Calculated properties

compound; symmetry; theory; ΔEf [eV per atom]
K3Sn2Br7; I4/mmm; r²SCAN+rVV10; -1.33